crystal; space group; theory; result
Co3(BO3)(PO4); Cm; r2SCAN+U; "electric field gradient V_zz at B 2.65 ×10²¹ V/m²; η_Q(B) 0.08; magnitude of C_Q(B) 2.60 MHz; highest zero-field quadrupole resonance frequency of the B nuclei 1.30 MHz"
Cs4MoF7; C2/m; r2SCAN+U; "electric field gradient V_zz at Mo 10.9 ×10²¹ V/m²; η_Q(Mo) 0.13; magnitude of C_Q(Mo) 5.77 MHz; highest zero-field quadrupole resonance frequency of the Mo nuclei 1.73 MHz"
La6AlSe5; C2/m; r2SCAN+rVV10; "electric field gradient V_zz at Al 0.16 ×10²¹ V/m²; η_Q(Al) 0.12; magnitude of C_Q(Al) 0.560 MHz; highest zero-field quadrupole resonance frequency of the Al nuclei 0.167 MHz"
Y3Co2Ga4; C2/m; r2SCAN meta-GGA; "electric field gradient V_zz at Co 4.22 ×10²¹ V/m²; η_Q(Co) 0.72; magnitude of C_Q(Co) 42.9 MHz; highest zero-field quadrupole resonance frequency of the Co nuclei 8.69 MHz"
NaEuAg2In4; Amm2; r2SCAN meta-GGA; "electric field gradient V_zz at Na 0.37 ×10²¹ V/m²; η_Q(Na) 0.48; magnitude of C_Q(Na) 0.928 MHz; highest zero-field quadrupole resonance frequency of the Na nuclei 0.481 MHz; electric field gradient V_zz at Eu 7.12 ×10²¹ V/m²; η_Q(Eu) 0.14"
MnRu3Al2; Cmmm; r2SCAN meta-GGA; "electric field gradient V_zz at Mn 0.12 ×10²¹ V/m²; η_Q(Mn) 0.63; magnitude of C_Q(Mn) 0.955 MHz; highest zero-field quadrupole resonance frequency of the Mn nuclei 0.268 MHz; electric field gradient V_zz at Al 0.17 ×10²¹ V/m²; η_Q(Al) 0.65"
SrMgRh4; F-43m; r2SCAN meta-GGA; "electric field gradient V_zz at Sr 0.00 ×10²¹ V/m²; electric field gradient V_zz at Mg 0.00 ×10²¹ V/m²; electric field gradient V_zz at Rh 0.74 ×10²¹ V/m²; η_Q(Rh) 0.00"
SrInSi; C2/m; r2SCAN meta-GGA; "electric field gradient V_zz at Sr 1.57 ×10²¹ V/m²; η_Q(Sr) 0.42; magnitude of C_Q(Sr) 11.5 MHz; highest zero-field quadrupole resonance frequency of the Sr nuclei 1.90 MHz; electric field gradient V_zz at In 7.62 ×10²¹ V/m²; η_Q(In) 0.12"
C4H7I2NS2; Cc; r2SCAN+rVV10; "electric field gradient V_zz at N -7.19 ×10²¹ V/m²; η_Q(N) 0.12; magnitude of C_Q(N) 3.55 MHz; highest zero-field quadrupole resonance frequency of the N nuclei 2.77 MHz"
RaCrF4; I4/mcm; r2SCAN+U; "electric field gradient V_zz at F 5.66 ×10²¹ V/m²; η_Q(F) 0.36"
CeCrP2N6; C2/c; r2SCAN meta-GGA; "electric field gradient V_zz at Cr -2.48 ×10²¹ V/m²; η_Q(Cr) 0.70; magnitude of C_Q(Cr) 8.99 MHz; highest zero-field quadrupole resonance frequency of the Cr nuclei 4.85 MHz; electric field gradient V_zz at P -3.91 ×10²¹ V/m²; η_Q(P) 0.34"
LiBiMgF6; P-31c; r2SCAN meta-GGA; "electric field gradient V_zz at Li -0.022 ×10²¹ V/m²; η_Q(Li) 0.00; magnitude of C_Q(Li) 0.021 MHz; highest zero-field quadrupole resonance frequency of the Li nuclei 0.011 MHz; electric field gradient V_zz at Bi -6.47 ×10²¹ V/m²; η_Q(Bi) 0.00"
Zr5Ru4Ga; P4/mmm; r2SCAN meta-GGA; "electric field gradient V_zz at Ga -1.73 ×10²¹ V/m²; η_Q(Ga) 0.00; magnitude of C_Q(Ga) 7.14 MHz; highest zero-field quadrupole resonance frequency of the Ga nuclei 3.57 MHz"
FeHf4S8; C2/m; r2SCAN meta-GGA; "electric field gradient V_zz at Fe 7.44 ×10²¹ V/m²; η_Q(Fe) 0.54"
CaNbF6; C2/m; r2SCAN meta-GGA; "electric field gradient V_zz at Ca 0.22 ×10²¹ V/m²; η_Q(Ca) 0.07; magnitude of C_Q(Ca) 0.216 MHz; highest zero-field quadrupole resonance frequency of the Ca nuclei 0.046 MHz; electric field gradient V_zz at Nb -13.7 ×10²¹ V/m²; η_Q(Nb) 0.02"
Ni3RuPt; P-1; r2SCAN meta-GGA; "electric field gradient V_zz at Ru 3.43 ×10²¹ V/m²; magnitude of C_Q(Ru) 38.2 MHz; highest zero-field quadrupole resonance frequency of the Ru nuclei 11.1 MHz"
Zr3RhPt2Zn3; P-62m; r2SCAN meta-GGA; "electric field gradient V_zz at Zn 2.63 ×10²¹ V/m²; η_Q(Zn) 0.00; magnitude of C_Q(Zn) 7.77 MHz; highest zero-field quadrupole resonance frequency of the Zn nuclei 2.33 MHz"
Zn(NH3)CO3; Pna2_1; r2SCAN+rVV10; "electric field gradient V_zz at N -4.22 ×10²¹ V/m²; η_Q(N) 0.04; magnitude of C_Q(N) 2.08 MHz; highest zero-field quadrupole resonance frequency of the N nuclei 1.58 MHz"
MgZnSnSe4; I-4; r2SCAN+rVV10; "electric field gradient V_zz at Mg 0.077 ×10²¹ V/m²; η_Q(Mg) 0.00; magnitude of C_Q(Mg) 0.371 MHz; highest zero-field quadrupole resonance frequency of the Mg nuclei 0.111 MHz; electric field gradient V_zz at Zn 0.64 ×10²¹ V/m²; η_Q(Zn) 0.00"
Sr2CaIrO6; P21/c; r2SCAN meta-GGA; "electric field gradient V_zz at Sr -4.31 ×10²¹ V/m²; η_Q(Sr) 0.27; magnitude of C_Q(Sr) 31.8 MHz; highest zero-field quadrupole resonance frequency of the Sr nuclei 5.27 MHz; electric field gradient V_zz at Ca 0.39 ×10²¹ V/m²; η_Q(Ca) 0.85"
La9Al3O2; P-3m1; r2SCAN meta-GGA; electric field gradient V_zz at O 0.01 ×10²¹ V/m²
NiRhGaAl; Pmmm; r2SCAN meta-GGA; "electric field gradient V_zz at Ga 1.90 ×10²¹ V/m²; η_Q(Ga) 0.09; magnitude of C_Q(Ga) 7.85 MHz; highest zero-field quadrupole resonance frequency of the Ga nuclei 3.93 MHz; electric field gradient V_zz at Al 1.06 ×10²¹ V/m²; η_Q(Al) 0.78"
NaTl2CaBr5; Cmc2_1; r2SCAN+rVV10; "electric field gradient V_zz at Na -0.90 ×10²¹ V/m²; η_Q(Na) 0.92; magnitude of C_Q(Na) 2.26 MHz; highest zero-field quadrupole resonance frequency of the Na nuclei 1.28 MHz; electric field gradient V_zz at Ca 0.89 ×10²¹ V/m²; η_Q(Ca) 0.38"
C5H9FN2O3; P2_12_12_1; r2SCAN+rVV10; "electric field gradient V_zz at F 27.9 ×10²¹ V/m²; η_Q(F) 0.04"